Calculated properties

Crystal & Symmetry & Method & Result \\
\hline
Ge$_2$SeS & P$\bar{1}$, #2 & r²SCAN+rVV10 & modulus of rigidity 21 GPa; elastic modulus 52 GPa \\
ScTiSb & P4/nmm & DFT (r2SCAN) & modulus of rigidity 48.1 GPa; elastic modulus 123 GPa; Poisson's ratio 0.28; mass density 5.66 g/cm3; bulk modulus B 94.6 GPa; A^U 1.0 \\
CrBON & Pmc2$_1$, #26 & DFT (r2SCAN) & modulus of rigidity 104 GPa; elastic modulus 264 GPa; Poisson's ratio 0.27; mass density 4.62 g/cm3; bulk modulus B 179 GPa; A^U 2.3 \\
Ta2Nb5Ir & I4/mmm & DFT (r2SCAN) & modulus of rigidity 79.4 GPa; elastic modulus 212 GPa; Poisson's ratio 0.33; mass density 12.2 g/cm3; bulk modulus B 210 GPa; A^U 0.09 \\
C$_9$H$_{14}$O$_5$ & P2$_1$, #4 & r²SCAN+rVV10 & modulus of rigidity 5.7 GPa; elastic modulus 14.7 GPa; Poisson's ratio 0.29; mass density 1.45 g/cm3; bulk modulus B 11.7 GPa; A^U 0.80 \\
MoZnAl$_2$ & I$\bar{4}$m2, #119 & DFT (r2SCAN) & modulus of rigidity 112 GPa; elastic modulus 269 GPa \\
Ta3W2Mo3 & Pmmm & DFT (r2SCAN) & modulus of rigidity 103 GPa; elastic modulus 274 GPa; Poisson's ratio 0.32; mass density 15.1 g/cm3; bulk modulus B 260 GPa; A^U 0.22 \\
ZrGeSb & P4/nmm, #129 & DFT (r2SCAN) & modulus of rigidity 79 GPa; elastic modulus 189 GPa \\
LaRu2P & Cmcm & DFT (r2SCAN) & modulus of rigidity 61.7 GPa; elastic modulus 162 GPa; Poisson's ratio 0.31; mass density 8.47 g/cm3; bulk modulus B 143 GPa \\
Mg$_2$VN$_3$ & Cmc2$_1$, #36 & DFT (r2SCAN) & modulus of rigidity 58 GPa; elastic modulus 153 GPa \\
Ca$_2$CoRhN$_2$ & Pmmm, #47 & DFT (r2SCAN) & modulus of rigidity 54.9 GPa; elastic modulus 141 GPa; Poisson's ratio 0.29; mass density 4.81 g/cm3; bulk modulus B 99.0 GPa; A^U 1.9 \\
Sr2Sn(OH)8 & P21/c & DFT (r2SCAN) & modulus of rigidity 32.8 GPa; elastic modulus 83.0 GPa; Poisson's ratio 0.26; mass density 3.83 g/cm3; bulk modulus B 58.3 GPa; A^U 0.12 \\
VGaAl & I4/mmm, #139 & DFT (r2SCAN) & modulus of rigidity 55.2 GPa; elastic modulus 144 GPa; Poisson's ratio 0.31; mass density 5.37 g/cm3; bulk modulus B 124 GPa; A^U 3.3 \\
Pd$_3$Ge & Pm$\bar{3}$m, #221 & DFT (r2SCAN) & modulus of rigidity 55.2 GPa; elastic modulus 150 GPa; Poisson's ratio 0.36; mass density 11 g/cm3; bulk modulus B 178 GPa; A^U 0.57 \\
LaBi & Fm-3m & DFT (r2SCAN) & modulus of rigidity 30 GPa; elastic modulus 75 GPa \\
PdPtZnAl & F$\bar{4}$3m, #216 & DFT (r2SCAN) & modulus of rigidity 31.0 GPa; elastic modulus 88.0 GPa; Poisson's ratio 0.42; mass density 11.6 g/cm3; bulk modulus B 184 GPa; A^U 30 \\
MnFe6In4TiO18 & P21212 & r²SCAN+U & modulus of rigidity 72 GPa; elastic modulus 191 GPa \\
Sc$_2$AuSn & P2$_1$/m, #11 & DFT (r2SCAN) & modulus of rigidity 39.2 GPa; elastic modulus 102 GPa; Poisson's ratio 0.30; mass density 7.64 g/cm3; bulk modulus B 83.7 GPa; A^U 1.8 \\
ZrSbO$_4$ & P$\bar{1}$, #2 & DFT (r2SCAN) & modulus of rigidity 55 GPa; elastic modulus 143 GPa \\
Mo$_2$Ir$_2$PtB$_5$ & Amm2, #38 & DFT (r2SCAN) & modulus of rigidity 120 GPa; elastic modulus 317 GPa \\
Co$_3$Ni & P6$_3$/mmc, #194 & DFT (r2SCAN) & modulus of rigidity 115 GPa; elastic modulus 294 GPa; Poisson's ratio 0.28; mass density 9.22 g/cm3; bulk modulus B 228 GPa; A^U 0.17 \\
W$_3$NiP$_4$ & Pm, #6 & DFT (r2SCAN) & modulus of rigidity 96.6 GPa; elastic modulus 250 GPa; Poisson's ratio 0.30; mass density 10.8 g/cm3; bulk modulus B 203 GPa; A^U 0.56 \\
Zr$_2$AgGa$_3$ & Cm, #8 & DFT (r2SCAN) & modulus of rigidity 59.0 GPa; elastic modulus 152 GPa; Poisson's ratio 0.29; mass density 7.73 g/cm3; bulk modulus B 120 GPa; A^U 1.2 \\
Ti$_3$ZnN & Cmcm, #63 & DFT (r2SCAN) & modulus of rigidity 106 GPa; elastic modulus 262 GPa \\